First-principles data

Within DFT-r2SCAN, Ca2Zn3Al5 [Ibam] is found to have a root-mean-square Fermi velocity of 7.40 10⁵ m/s and a ratio of the middle to the lowest plasma frequency of 1.3.